Simulation summary

Compound & Symmetry & System & Method & Result \\
\hline
Mg₂InSbN₄ & Pmn2₁ & at T = 300 K & DFT-r2SCAN & force from third-order IFCs as % of that from second-order IFCs at classical thermal displacements 16; four-phonon scattering as a percentage of all scattering of heat-carrying phonons 4; wave-like tunneling share of κL in percent 0.00 \\
SrBi2SnS6 & R3 & at 300 K & r²SCAN+rVV10 & force from third-order IFCs as % of that from second-order IFCs at classical thermal displacements 20; four-phonon scattering as a percentage of all scattering of heat-carrying phonons 9; wave-like tunneling share of κL in percent 22 \\
La₃AlO₆ & Cmc2₁ & at T = 300 K & DFT-r2SCAN & force from third-order IFCs as % of that from second-order IFCs at classical thermal displacements 16; four-phonon scattering as a percentage of all scattering of heat-carrying phonons 7; wave-like tunneling share of κL in percent 12 \\
ZrS & P4/nmm & at T = 600 K & DFT-r2SCAN & force from third-order IFCs as % of that from second-order IFCs at classical thermal displacements 27; four-phonon scattering as a percentage of all scattering of heat-carrying phonons 39; wave-like tunneling share of κL in percent 7 \\
BaBPO5 & P3221 & at 300 K & DFT-r2SCAN & force from third-order IFCs as % of that from second-order IFCs at classical thermal displacements 13; four-phonon scattering as a percentage of all scattering of heat-carrying phonons 15; wave-like tunneling share of κL in percent 13 \\
Ba2GaSbO6 & Fm-3m & at 600 K & DFT-r2SCAN & force from third-order IFCs as % of that from second-order IFCs at classical thermal displacements 23; four-phonon scattering as a percentage of all scattering of heat-carrying phonons 12; wave-like tunneling share of κL in percent 14 \\
Ca₂YW₂O₈(AsO₄) & I4₁/a & at T = 300 K & DFT-r2SCAN & force from third-order IFCs as % of that from second-order IFCs at classical thermal displacements 14; four-phonon scattering as a percentage of all scattering of heat-carrying phonons 8; wave-like tunneling share of κL in percent 22 \\
CaBi₂SnO₈ & Cmmm & at T = 600 K & DFT-r2SCAN & force from third-order IFCs as % of that from second-order IFCs at classical thermal displacements 22; four-phonon scattering as a percentage of all scattering of heat-carrying phonons 15; wave-like tunneling share of κL in percent 8 \\
CuInO(PO₄) & Pnma & at T = 600 K & DFT-r2SCAN & force from third-order IFCs as % of that from second-order IFCs at classical thermal displacements 20 \\
AuSbTe & C2/c & at T = 600 K & r²SCAN+rVV10 & force from third-order IFCs as % of that from second-order IFCs at classical thermal displacements 29; four-phonon scattering as a percentage of all scattering of heat-carrying phonons 20; wave-like tunneling share of κL in percent 8 \\
Li₂PdF₆ & P4₂/mnm & at T = 300 K & DFT-r2SCAN & force from third-order IFCs as % of that from second-order IFCs at classical thermal displacements 17; four-phonon scattering as a percentage of all scattering of heat-carrying phonons 15; wave-like tunneling share of κL in percent 12 \\
WTeSe & C2/m & at 300 K & r²SCAN+rVV10 & force from third-order IFCs as % of that from second-order IFCs at classical thermal displacements 14; four-phonon scattering as a percentage of all scattering of heat-carrying phonons 2; wave-like tunneling share of κL in percent 0.00 \\